europium(II) tetraborate (EuB4O7) in Pmn2₁, orthorhombic by r2SCAN meta-GGA → phonon entropy at 50 K 8 J/(mol K), phonon entropy at 100 K 28 J/(mol K), phonon entropy at 200 K 76 J/(mol K), phonon entropy at 298 K 126 J/(mol K), phonon entropy at 600 K 266 J/(mol K), phonon entropy at 1000 K 398 J/(mol K)
CN₄Sr₄ in Pnma, orthorhombic by r2SCAN meta-GGA → phonon entropy at 50 K 25.2 J/(mol K), phonon entropy at 100 K 81.9 J/(mol K), phonon entropy at 200 K 178.2 J/(mol K), phonon entropy at 298 K 247.5 J/(mol K), phonon entropy at 600 K 385.2 J/(mol K), phonon entropy at 1000 K 493.2 J/(mol K)